SevenNet-0 (machine-learned potential) run on rhombohedral Ca2O8Pt3 [R-3m, #166] finished: unit cell volume (hexagonal axes, Z = 3) = 533.5 Å³, volume per atom = 13.68 Å³
DFT-PBEsol run on monoclinic Ba2CaSe6Ta [C2/m, #12] finished: unit cell volume = 559.5 Å³, number of formula units Z = 2
DFT-r2SCAN run on tetragonal AgIn2Pt3 [P4/mmm, #123] finished: unit cell volume = 103.0 Å³, number of formula units Z = 1
DFT-r2SCAN run on orthorhombic O2Zr3 [Imm2, #44] finished: unit cell volume = 300.4 Å³, number of formula units Z = 4, volume per atom = 15.02 Å³
rMS-RPBEl run on CsKS2 [Imm2] finished: unit cell volume (8 atoms) = 344.9 Å³
DFT-PBE run on rhombohedral MgMnTe2 [R3m, #160] (remark: not the ground state) finished: unit cell volume (hexagonal axes, 12 atoms) = 398.9 Å³
DFT-r2SCAN run on rhombohedral CeLi3S3 [R-3, #148] finished: unit cell volume (hexagonal axes) = 874.9 Å³, number of formula units Z = 6
PET-MAD-S 1.6+D3(BJ) (machine-learned potential) run on Ne [Im-3m] finished: unit cell volume (2 atoms) = 33.94 Å³
DFT-r2SCAN run on hexagonal NbRh6Zr [P6_3/mmc, #194] finished: unit cell volume = 236.8 Å³, number of formula units Z = 2, volume per atom = 14.80 Å³
DFT-PBEsol run on tetragonal AgGe2Hf [P4/nmm, #129] finished: unit cell volume = 138.7 Å³, number of formula units Z = 2
AM05 run on SnGe3STe2Se [P1] finished: unit cell volume = 205.9 Å³, number of atoms in the cell = 8
DFT-HSE06 run on rhombohedral As5BGa3In [R3m, #160] finished: unit cell volume (hexagonal axes, 30 atoms) = 663.3 Å³
DFT-r2SCAN run on Ag2CuAlO4 [P2/m] finished: unit cell volume (8 atoms) = 90.72 Å³
DFT-PBE run on gamma-manganese dioxide [C2/m, #12] finished: unit cell volume (Z = 6) = 177.7 Å³
DFT-r2SCAN run on rhombohedral Co2HfNi3 [R3m, #160] finished: unit cell volume (hexagonal axes, 18 atoms) = 221.4 Å³
DFT-r2SCAN run on orthorhombic CsLiS3Zr [Cmcm, #63] finished: unit cell volume = 591.8 Å³, number of formula units Z = 4